formula; space group; method; position of the strongest infrared absorption band [cm-1]; integrated IR intensity (strongest peak) [km/mol]; summed IR intensity ΣI_IR [km/mol]; maximum polar LO phonon wavenumber [cm-1]
yavapaiite-type BaGe(PO4)2; -; r²SCAN; 966; 2243; 8908; 1221
CdVO3; Pnma; r²SCAN+U and HSE06; 570; 891; 3683; 964
Sm3SbO3; C2/m; r²SCAN; 345; 1961; 7568; 564
CrZrNbO6; P42nm; r²SCAN+U and HSE06; 266; 3436; 14507; 797
In2(CN2)3; R-3c, no. 167; r²SCAN; 2108; 10327; 15074; 2254
Na2NiO2; Cmc21, no. 36; r²SCAN+U; 539; 857; 1606; 678
BaGa4O7; C2/c; r²SCAN; 641; 1031; 6706; 859
α-Zr2O(PO4)2; C2/m; r²SCAN; 1019; 2217; 15359; 1255
Gd2ZnTiO6; P21/c; r²SCAN and HSE06; 191; 1639; 11301; 691
Ba4SnP4; P42/nmc, no. 137; r²SCAN+rVV10 and r²SCAN; 289; 1398; 4827; 327
hexagonal barium bromide; -; r²SCAN+rVV10 and r²SCAN; 126; 66.5; 285; 164
CdCl2-type NiI2; R-3m; r²SCAN+U+rVV10 and HSE06; 148; 184; 201; 189
lithium metagermanate (Li2GeO3); Cmc21, no. 36; r²SCAN; 809; 442; 3004; 903
BiIrTe; P213; r²SCAN; 182; 312; 634; 192
YBiOSe2; P4/nmm; r²SCAN+rVV10 and r²SCAN; 342; 1337; 4607; 550
Mg3Al2N4; C2/c, no. 15; r²SCAN; 584; 1721; 8678; 869
Rb4CaBr6; R-3c, no. 167; r²SCAN+rVV10 and r²SCAN; 199; 206; 834; 224
double perovskite Ba2ZnMoO6; -; r²SCAN; 146; 4736; 11722; 699
CsNH2SO3; Pnma; r²SCAN; 1247; 519; 3372; 3501
BaYSe2F; P4/mmm; r²SCAN+rVV10 and r²SCAN; 441; 501; 1806; 492
Sr5Al2As6; Pbam, no. 55; r²SCAN+rVV10 and r²SCAN; 283; 695; 3699; 340
barium nonahydridorhenate (BaReH9); P63/mmc, no. 194; r²SCAN; 1866; 1654; 5166; 2095
Sr2Mn3O8; C2/m, no. 12; r²SCAN+U and HSE06; 386; 1698; 11551; 718
Pb2ZrTiO6; P4mm; r²SCAN; 220; 4677; 14202; 808